Hf7ZrO16 [P-1], Nb on Zr's site
functional: r²SCAN with HSE06 band edges
ZPL position for hole capture by a center of charge 0: 3.64 eV
Franck-Condon shift dFC for capture of a hole by a center of charge 0: 0.76 eV
average phonon energy for hole capture in charge state 0: 77 meV
lower bound on the HR factor for hole capture at charge 0: 9.8
peak emission energy Eem for hole capture at charge 0 (if radiative): 2.88 eV

ZrSi2O6 [C2/c], Zr on Si's site
functional: r²SCAN with HSE06 band edges
zero-phonon line (ZPL) for electron capture at q = +1: 5.59 eV
E_rel (e⁻ capture at q = +1): 2.31 eV
average vibrational quantum for electron capture by a centre of charge +1: 55 meV
configuration-coordinate crossing-point barrier for electron capture by the +1 charge state: 1.16 eV
PL peak position for radiative electron capture by the +1 charge state: 3.28 eV
photoluminescence linewidth at 300 K for recombination of a conduction-band electron with the defect in charge state +1: 0.95 eV

α-La2O9W2, interstitial H atom
functional: r²SCAN with HSE06 band edges
ZPL position for hole capture by a center of charge 0: 3.66 eV
Franck-Condon shift dFC for capture of a hole by a center of charge 0: 0.97 eV
average phonon energy for hole capture in charge state 0: 78 meV
lower bound on the HR factor for hole capture at charge 0: 12.5
classical NMP hole-capture barrier (initial charge state 0): 1.85 eV
peak emission energy Eem for hole capture at charge 0 (if radiative): 2.68 eV

C6H4CsNO3 [P21/c], Cl-on-O substitution, 4e site (0.14, 0.49, 0.16)
functional: r²SCAN+rVV10 with HSE06 band edges
remark: further charges may be stable
zero-phonon line (ZPL) for electron capture at q = +1: 1.97 eV
E_rel (e⁻ capture at q = +1): 0.60 eV
average vibrational quantum for electron capture by a centre of charge +1: 152 meV
configuration-coordinate crossing-point barrier for electron capture by the +1 charge state: 0.78 eV
PL peak position for radiative electron capture by the +1 charge state: 1.37 eV

BaCa2(CO3)2F2 [Cmcm], F vacancy
functional: r²SCAN with HSE06 band edges
remark: further charges may be stable
ZPL position for hole capture by a center of charge 0: 5.24 eV
Franck-Condon shift dFC for capture of a hole by a center of charge 0: 1.37 eV
average phonon energy for hole capture in charge state 0: 46 meV
lower bound on the HR factor for hole capture at charge 0: 29.4
classical NMP hole-capture barrier (initial charge state 0): 2.74 eV
peak emission energy Eem for hole capture at charge 0 (if radiative): 3.87 eV

Al4TiO8 [C2/m], interstitial O
functional: r²SCAN with HSE06 band edges
ZPL position for hole capture by a center of charge -2: 2.14 eV
Franck-Condon shift dFC for capture of a hole by a center of charge -2: 1.23 eV
classical NMP hole-capture barrier (initial charge state -2): 0.17 eV

bismuth tantalum oxide (BiTa7O19) [P-6c2], Ta self-interstitial
functional: r²SCAN with HSE06 band edges
remark: further charges may be stable
ZPL position for hole capture by a center of charge +4: 3.50 eV
Franck-Condon shift dFC for capture of a hole by a center of charge +4: 1.04 eV
average phonon energy for hole capture in charge state +4: 72 meV
lower bound on the HR factor for hole capture at charge +4: 14.4
classical NMP hole-capture barrier (initial charge state +4): 1.46 eV
peak emission energy Eem for hole capture at charge +4 (if radiative): 2.46 eV

BaMg3(CO3)4 [R32], Ni on Mg's site
functional: r²SCAN with HSE06 band edges
remark: further charges may be stable
ZPL position for hole capture by a center of charge -1: 4.95 eV
Franck-Condon shift dFC for capture of a hole by a center of charge -1: 1.44 eV
average phonon energy for hole capture in charge state -1: 69 meV
lower bound on the HR factor for hole capture at charge -1: 20.7
classical NMP hole-capture barrier (initial charge state -1): 2.15 eV
peak emission energy Eem for hole capture at charge -1 (if radiative): 3.52 eV

xenotime-type holmium orthoarsenate, interstitial H atom
functional: r²SCAN with HSE06 band edges
ZPL position for hole capture by a center of charge -1: 3.91 eV
Franck-Condon shift dFC for capture of a hole by a center of charge -1: 1.42 eV
average phonon energy for hole capture in charge state -1: 56 meV
lower bound on the HR factor for hole capture at charge -1: 25.5
classical NMP hole-capture barrier (initial charge state -1): 1.09 eV
peak emission energy Eem for hole capture at charge -1 (if radiative): 2.49 eV

AsSbSe3 [Pnma], Te-on-Sb substitution
functional: r²SCAN+rVV10 with HSE06 band edges
ZPL position for hole capture by a center of charge -1: 0.47 eV
Franck-Condon shift dFC for capture of a hole by a center of charge -1: 0.20 eV
average phonon energy for hole capture in charge state -1: 15 meV
lower bound on the HR factor for hole capture at charge -1: 13.6
classical NMP hole-capture barrier (initial charge state -1): 0.09 eV
peak emission energy Eem for hole capture at charge -1 (if radiative): 0.27 eV

6H-perovskite Ba3MgO9Sb2, O-site vacancy, 6h site at (0.52, 0.04, 0.25)
functional: r²SCAN with HSE06 band edges
ZPL position for hole capture by a center of charge +1: 2.56 eV
Franck-Condon shift dFC for capture of a hole by a center of charge +1: 1.43 eV
average phonon energy for hole capture in charge state +1: 46 meV
lower bound on the HR factor for hole capture at charge +1: 31.0
classical NMP hole-capture barrier (initial charge state +1): 0.22 eV
peak emission energy Eem for hole capture at charge +1 (if radiative): 1.13 eV

zinc blende ZnSe [F-43m], Se on the Zn site
functional: DD-RSH-CAM
zero-phonon line (ZPL) for electron capture at q = +1: 2.10 eV
E_rel (e⁻ capture at q = +1): 0.54 eV
average vibrational quantum for electron capture by a centre of charge +1: 23 meV
configuration-coordinate crossing-point barrier for electron capture by the +1 charge state: 1.11 eV
PL peak position for radiative electron capture by the +1 charge state: 1.55 eV
photoluminescence linewidth at 300 K for recombination of a conduction-band electron with the defect in charge state +1: 0.41 eV

Sb2(SO4)3 (antimony trisulfate) [P21/c], N-on-O substitution, 4e site (0.16, 0.56, 0.4)
functional: r²SCAN with HSE06 band edges
zero-phonon line (ZPL) for electron capture at q = 0: 4.28 eV
E_rel (e⁻ capture at q = 0): 1.74 eV
average vibrational quantum for electron capture by a centre of charge 0: 66 meV
PL peak position for radiative electron capture by the 0 charge state: 2.55 eV
photoluminescence linewidth at 300 K for recombination of a conduction-band electron with the defect in charge state 0: 0.86 eV

B6Ba2MgO12 [R-3], Si-on-B substitution
functional: r²SCAN with HSE06 band edges
ZPL position for hole capture by a center of charge -1: 4.02 eV
Franck-Condon shift dFC for capture of a hole by a center of charge -1: 1.91 eV
average phonon energy for hole capture in charge state -1: 77 meV
lower bound on the HR factor for hole capture at charge -1: 24.8
classical NMP hole-capture barrier (initial charge state -1): 0.58 eV
peak emission energy Eem for hole capture at charge -1 (if radiative): 2.11 eV

barium scandium oxide (Ba3Sc4O9) [R-3m], Cl-on-O substitution, 18h site at (0.16, 0.84, 0.78)
functional: r²SCAN with HSE06 band edges
remark: further charges may be stable
ZPL position for hole capture by a center of charge 0: 4.21 eV
Franck-Condon shift dFC for capture of a hole by a center of charge 0: 0.86 eV
average phonon energy for hole capture in charge state 0: 54 meV
lower bound on the HR factor for hole capture at charge 0: 15.7
classical NMP hole-capture barrier (initial charge state 0): 3.28 eV
peak emission energy Eem for hole capture at charge 0 (if radiative): 3.35 eV

barium niobium oxide (Ba4Nb2O9) [P63/m], O self-interstitial
functional: r²SCAN with HSE06 band edges
remark: further charges may be stable
zero-phonon line (ZPL) for electron capture at q = 0: 2.82 eV
E_rel (e⁻ capture at q = 0): 2.66 eV

O6SbScTi [P-31c], F-on-O substitution
functional: r²SCAN with HSE06 band edges
ZPL position for hole capture by a center of charge 0: 3.62 eV
Franck-Condon shift dFC for capture of a hole by a center of charge 0: 0.90 eV
average phonon energy for hole capture in charge state 0: 74 meV
lower bound on the HR factor for hole capture at charge 0: 12.1
classical NMP hole-capture barrier (initial charge state 0): 2.07 eV
peak emission energy Eem for hole capture at charge 0 (if radiative): 2.73 eV

AgHfKSeTe2 [P21/m], Tb-on-Ag substitution
functional: r²SCAN+rVV10 with HSE06 band edges
remark: further charges may be stable
zero-phonon line (ZPL) for electron capture at q = +2: 0.33 eV
E_rel (e⁻ capture at q = +2): 0.20 eV
average vibrational quantum for electron capture by a centre of charge +2: 11 meV
lower limit on the Huang–Rhys factor for electron capture by a center of charge +2: 17.5
configuration-coordinate crossing-point barrier for electron capture by the +2 charge state: 0.02 eV

BaGeO3 [P212121], Al on Ge's site
functional: r²SCAN with HSE06 band edges
zero-phonon line (ZPL) for electron capture at q = 0: 3.83 eV
E_rel (e⁻ capture at q = 0): 1.59 eV
average vibrational quantum for electron capture by a centre of charge 0: 47 meV
PL peak position for radiative electron capture by the 0 charge state: 2.24 eV
photoluminescence linewidth at 300 K for recombination of a conduction-band electron with the defect in charge state 0: 0.76 eV

ScNbO4 (scandium niobate) [Pnc2], Mg-on-Sc substitution
functional: r²SCAN with HSE06 band edges
zero-phonon line (ZPL) for electron capture at q = 0: 3.91 eV

Ruddlesden-Popper Sr2HfO4 [I4/mmm], interstitial O
functional: r²SCAN with HSE06 band edges
remark: further charges may be stable; The perfect crystal gains by a distortion that a defect or a carrier set off in another calculation, so it is probably unstable at 0 K, and these numbers are for the undistorted form
zero-phonon line (ZPL) for electron capture at q = 0: 2.89 eV
configuration-coordinate crossing-point barrier for electron capture by the 0 charge state: 0.02 eV

C2CsO6Sm [C2/c], Hf-on-Sm substitution
functional: r²SCAN with HSE06 band edges
remark: further charges may be stable
ZPL position for hole capture by a center of charge 0: 4.94 eV
Franck-Condon shift dFC for capture of a hole by a center of charge 0: 0.74 eV
average phonon energy for hole capture in charge state 0: 115 meV
classical NMP hole-capture barrier (initial charge state 0): 5.99 eV
peak emission energy Eem for hole capture at charge 0 (if radiative): 4.20 eV
emission FWHM at 300 K for hole capture in charge state 0: 0.69 eV

B2Ca2O7Si [P-421m], O-site vacancy, crystallographic site 8f, atomic coordinates (0.08, 0.18, 0.81)
functional: r²SCAN with HSE06 band edges
remark: further charges may be stable
ZPL position for hole capture by a center of charge -1: 6.18 eV
Franck-Condon shift dFC for capture of a hole by a center of charge -1: 1.67 eV
average phonon energy for hole capture in charge state -1: 84 meV
lower bound on the HR factor for hole capture at charge -1: 19.9
classical NMP hole-capture barrier (initial charge state -1): 3.06 eV
peak emission energy Eem for hole capture at charge -1 (if radiative): 4.52 eV

Ca3Zn3Te2O12 [Ia-3d], Li on Ca's site
functional: r²SCAN with HSE06 band edges
remark: further charges may be stable
zero-phonon line (ZPL) for electron capture at q = 0: 2.97 eV
E_rel (e⁻ capture at q = 0): 1.10 eV
average vibrational quantum for electron capture by a centre of charge 0: 55 meV
lower limit on the Huang–Rhys factor for electron capture by a center of charge 0: 20.1
configuration-coordinate crossing-point barrier for electron capture by the 0 charge state: 0.80 eV
PL peak position for radiative electron capture by the 0 charge state: 1.87 eV

Li3NbO4 (lithium orthoniobate) [P2/c], Ti-on-Nb substitution
functional: r²SCAN with HSE06 band edges
remark: further charges may be stable
zero-phonon line (ZPL) for electron capture at q = 0: 4.11 eV
E_rel (e⁻ capture at q = 0): 1.49 eV
average vibrational quantum for electron capture by a centre of charge 0: 63 meV
lower limit on the Huang–Rhys factor for electron capture by a center of charge 0: 23.5
configuration-coordinate crossing-point barrier for electron capture by the 0 charge state: 1.15 eV
PL peak position for radiative electron capture by the 0 charge state: 2.62 eV

KGeO(PO4) [Pna21], As on Ge's site, site 4a at 0.25 0.75 0.81
functional: r²SCAN with HSE06 band edges
remark: further charges may be stable
ZPL position for hole capture by a center of charge -1: 3.77 eV
Franck-Condon shift dFC for capture of a hole by a center of charge -1: 1.33 eV
average phonon energy for hole capture in charge state -1: 77 meV
lower bound on the HR factor for hole capture at charge -1: 17.2
classical NMP hole-capture barrier (initial charge state -1): 1.11 eV
peak emission energy Eem for hole capture at charge -1 (if radiative): 2.43 eV

lithium calcium yttrium bromide (LiCaYBr6) [P-31c], Li on the Ca site
functional: r²SCAN+rVV10 with HSE06 band edges
remark: further charges may be stable
zero-phonon line (ZPL) for electron capture at q = 0: 4.08 eV
E_rel (e⁻ capture at q = 0): 1.21 eV
average vibrational quantum for electron capture by a centre of charge 0: 21 meV
lower limit on the Huang–Rhys factor for electron capture by a center of charge 0: 58.0
configuration-coordinate crossing-point barrier for electron capture by the 0 charge state: 1.70 eV
PL peak position for radiative electron capture by the 0 charge state: 2.87 eV

diamond (carbon), interstitial Mg atom
functional: DD-RSH-CAM
remark: further charges may be stable
zero-phonon line (ZPL) for electron capture at q = +2: 3.08 eV
E_rel (e⁻ capture at q = +2): 1.39 eV
average vibrational quantum for electron capture by a centre of charge +2: 45 meV
lower limit on the Huang–Rhys factor for electron capture by a center of charge +2: 30.8
configuration-coordinate crossing-point barrier for electron capture by the +2 charge state: 0.52 eV
PL peak position for radiative electron capture by the +2 charge state: 1.69 eV

SrGa2O4 (strontium gallate) [P21], O self-interstitial
functional: r²SCAN with HSE06 band edges
ZPL position for hole capture by a center of charge -1: 2.82 eV

magnesium tin oxide (MgSn2O5) [Cmcm], Fe-on-Sn substitution
functional: r²SCAN with HSE06 band edges
remark: further charges may be stable
ZPL position for hole capture by a center of charge -1: 2.13 eV
Franck-Condon shift dFC for capture of a hole by a center of charge -1: 0.84 eV
average phonon energy for hole capture in charge state -1: 60 meV
lower bound on the HR factor for hole capture at charge -1: 13.9
classical NMP hole-capture barrier (initial charge state -1): 0.50 eV
peak emission energy Eem for hole capture at charge -1 (if radiative): 1.29 eV

scandium gallium oxide (Sc3Ga5O12) [Ia-3d], Sc-site vacancy
functional: r²SCAN with HSE06 band edges
zero-phonon line (ZPL) for electron capture at q = -2: 3.58 eV
E_rel (e⁻ capture at q = -2): 1.50 eV
average vibrational quantum for electron capture by a centre of charge -2: 52 meV
lower limit on the Huang–Rhys factor for electron capture by a center of charge -2: 28.8
configuration-coordinate crossing-point barrier for electron capture by the -2 charge state: 0.73 eV
PL peak position for radiative electron capture by the -2 charge state: 2.08 eV

calcium zirconium oxide (Ca2Zr3O8) [C2/m], O self-interstitial
functional: r²SCAN with HSE06 band edges
ZPL position for hole capture by a center of charge -1: 2.82 eV
Franck-Condon shift dFC for capture of a hole by a center of charge -1: 2.13 eV
average phonon energy for hole capture in charge state -1: 31 meV
lower bound on the HR factor for hole capture at charge -1: 68.8
classical NMP hole-capture barrier (initial charge state -1): 0.05 eV